Rb2PbW3O12 in R32
functional: HSE06
calculated minimum direct band gap: 4.05 eV

tetragonal CrCeN2H in P4/mmm, #123
functional: HSE06
calculated minimum direct band gap: 1.41 eV

bassanite (Ca2(SO4)2·H2O) in C2, #5
functional: r2SCAN
calculated minimum direct band gap: 6.67 eV

monoclinic Ca3Se2S in Cc, #9
functional: HSE06
calculated minimum direct band gap: 4.15 eV

tetragonal AlAgTe2 in P-4m2, #115
functional: HSE06
calculated minimum direct band gap: 1.48 eV
experiment: AlAgTe2 (I-42d): band gap = 2.27 eV

monoclinic MgTlSbS3 in P2_1/m, #11
functional: HSE06
calculated minimum direct band gap: 2.07 eV
calculated band-gap energy (incl. SOC): 1.94 eV
calculated SOC-corrected minimum direct gap: 2.00 eV

perovskite ScErO3
functional: HSE06
remark: 4f levels left out
calculated minimum direct band gap: 6.46 eV

orthorhombic SnCa3F2 in Cmcm, #63
functional: HSE06
calculated minimum direct band gap: 1.45 eV
calculated band-gap energy (incl. SOC): 1.37 eV
mass per unit volume: 3.32 g cm⁻³
energy relative to competing phases: 19 meV per atom

monoclinic GaLaSe2 in C2, #5
functional: HSE06
calculated minimum direct band gap: 1.62 eV
calculated band-gap energy (incl. SOC): 0.46 eV

monoclinic SnCoAc2O6 in C2/m, #12
functional: HSE06
calculated minimum direct band gap: 3.92 eV
calculated band-gap energy (incl. SOC): 3.90 eV

triclinic BaSbSe2F in P-1, #2
functional: HSE06
calculated minimum direct band gap: 2.11 eV
calculated band-gap energy (incl. SOC): 1.79 eV
calculated SOC-corrected minimum direct gap: 2.03 eV

cubic Mn3MgF8 in Pm-3m, #221
functional: r²SCAN+U
calculated minimum direct band gap: 4.31 eV